{"compound": "Pb2CdO2Cl2", "space_group": "C2/m", "system": "(001) surface, ending in Cl over Pb, from the bulk band edges", "method": "r2SCAN+rVV10", "E_vac − E_CBM [eV]": 3.20}
{"compound": "Ruddlesden–Popper Ba₃Hf₂S₇", "space_group": "I4/mmm, tetragonal", "system": "(001) surface plane, S-terminated, with Ba beneath, from the bulk band edges", "method": "HSE06", "E_vac − E_CBM [eV]": 3.19}
{"compound": "Ca₇CuO₁₂Pt₂", "space_group": "C2, monoclinic", "system": "(001) surface plane, O-terminated, with 2 Ca beneath, from the bulk band edges", "method": "HSE06", "E_vac − E_CBM [eV]": 1.19}
{"compound": "Gd₂O₁₄S₂Te₂Zn", "space_group": "P1̄, triclinic", "system": "(011) surface plane, O-terminated, with a half-occupied layer of S₂O₂, O, O and Gd beneath, from the bulk band edges", "method": "r2SCAN", "E_vac − E_CBM [eV]": 5.12}
{"compound": "SrCrF4", "space_group": "I4/mcm", "system": "(001) surface, ending in half a plane of Cr over 2 F, from the bulk band edges", "method": "r2SCAN+U", "E_vac − E_CBM [eV]": 2.18}
{"compound": "FeNbO₆Sr₂", "space_group": "Fm3̄m, cubic", "system": "(111) surface plane, terminated by a half-occupied layer of Fe, with SrO₃ beneath, from the bulk band edges", "method": "HSE06", "E_vac − E_CBM [eV]": 1.68}
{"compound": "Pb4SSeTe2", "space_group": "C2/m", "system": "(010) surface, 6.6 Å film", "method": "HSE06", "E_vac − E_CBM [eV]": 4.24}
{"compound": "Br₂S₂Zr", "system": "neutral V_S defect (site 2 of 2) in a sheet, 30-atom supercell", "method": "PBEsol", "remark": "doubtful", "E_vac − E_CBM [eV]": 4.56}